Calculated properties

Compound & Theory & Remark & Seebeck coefficient at 300 K [μV/K] \\
\hline
amorphous Mo58Ti16P14Nb12 & r2SCAN & a learned potential made the glass; not converged & 0.6 \\